DFT results

Crystal & Space group & Case & Theory & Result \\
\hline
monoclinic Sr$_{4}$AsPCl$_{2}$ & No. 10 & - & r2SCAN+rVV10 & energy above hull (E$_{hull}$) 19 meV/atom; cohesive energy (E$_{coh}$) 4.11 eV atom⁻¹; ρ 3.64 g/cm3 \\
tetragonal Al$_{9}$ZnSc$_{2}$ & No. 123 & - & r²SCAN & color coordinate L* 87; a* coordinate in CIELAB color space 0.00; color parameter b* 1; CIELAB chroma C* 1 \\
monoclinic RuCaNa$_{2}$Cl$_{8}$ & No. 10 & - & HSE06 & calculated electronic band gap 2.0 eV \\
Ta3Nb4Sn & P4/mmm & - & r²SCAN & optical reflectivity R at 450 nm 46 %; optical reflectivity R at 550 nm 53 %; optical reflectivity R at 633 nm 58 %; optical reflectivity R at 650 nm 59 % \\
triclinic MnVP$_{2}$O$_{8}$F$_{2}$ & No. 2 & T/K = 600 & r2SCAN+U & cubic anharmonic force as a percentage of the harmonic force at classical thermal displacements 20; 4ph percentage of the scattering rate of heat-carrying modes 18; percentage contribution of tunneling to thermal conductivity 22 \\
chalcopyrite ZnGeAs2 & I-42d & - & B3LYP & rigidity modulus μ of the isotropic aggregate 41.5 GPa; tensile modulus (isotropic) 101 GPa; orientation-averaged Poisson's ratio 0.217; C11 98.8 GPa; C12 39.2 GPa; C13 40.4 GPa \\
hexagonal Y$_{5}$Ge$_{3}$O & No. 193 & (10$\bar{1}$0) surface plane, outermost layer Ge, subsurface Y & r²SCAN & γ$_{surf}$ 1.4 J/m² \\
orthorhombic AlMgH$_{5}$ & No. 20 & - & G0W0@r2SCAN & calculated G₀W₀ gap 5.74 eV \\
hexagonal AlGa$_{2}$InO$_{6}$ & No. 193 & - & r²SCAN & net spin moment 0.0 μB/atom \\
tetragonal Ru$_{4}$MnZr$_{3}$ & No. 123 & - & r²SCAN & electronic DOS at the Fermi energy 0.41 per eV per atom \\
rhombohedral Al$_{9}$CaSr$_{2}$ & No. 166 & - & r²SCAN & average Sr Bader charge 1.19 e; average Ca Bader charge 1.35 e; average Al Bader charge -0.42 e \\
Ca2ZnRhO6 & P21/c & - & r²SCAN & dE_g/dP -5.2 meV/GPa; calculated dE_g/d ln V 0.79 eV; calculated volume deformation potential of the minimum direct band gap 0.79 eV; volume scaling exponent of the magnetic moment 0.20; incompressibility K 151 GPa \\